Simulation summary

Q: What does r2SCAN give for Sr$_2$Pd$_4$SnSi$_3$ (P-4m2)?
A: The absorption of a small sphere in water (400 to 700 nm) is 38 μm²/μm³ and the absorption of a small sphere in water (700 to 1350 nm) is 4.2 μm²/μm³.

Task: estimate the r2SCAN+U+rVV10 result for FeSb(PO4)2 (P21/m).
Answer: calculated least direct gap 2.08 eV and calculated band gap with spin-orbit coupling 2.07 eV